Simulation summary

| compound | space group | system | theory | result |
|---|---|---|---|---|
| cesium tetraphenylborate | I-42m | - | r²SCAN and r²SCAN+rVV10 | largest Pockels coefficient 0.67 pm/V; largest n3r 2.95 pm/V; largest n3r over the permittivity along the field 1.02 pm/V |
| Gd2HfS5 | Pnma | - | DFT (r2SCAN) | nearest neighbours (Hf–S) 2.52 Å; nearest neighbours (Gd–S) 2.83 Å |
| gallium selenate | R-3 | at 300 K | DFT (r2SCAN) | lattice thermal conductivity 1.5 W/(m K); isotopically pure lattice thermal conductivity 1.5 W/(m K); lattice thermal conductivity in 100 nm grains 1.3 W/(m K); lattice thermal diffusivity 0.70 mm²/s; isochoric heat capacity 2.18 MJ/(m³ K); heat capacity weighted anharmonic linewidth percent of frequency 3.9 |
| Ca3Ni7Cu2 | R-3m | - | DFT (r2SCAN) | elastic constant (C11) 177 GPa; elastic constant (C12) 82.5 GPa; elastic constant (C13) 71.2 GPa; elastic constant (C33) 207 GPa; elastic constant (C44) 48.5 GPa; elastic constant (C14) 8.3 GPa |